{"compound": "Sr2GeSbAs", "space_group": "P21/m", "method": "r²SCAN+rVV10", "E above hull [meV atom⁻¹]": 103, "cohesion energy [eV atom⁻¹]": 3.66, "total density of states (TDOS) at E_F [per eV per atom]": 0.12, "unenhanced Sommerfeld coefficient γ [mJ/(mol K²)]": 1.40, "density ρ [g/cc]": 4.69, "energy of formation including the spin-orbit interaction [eV atom⁻¹]": -0.900}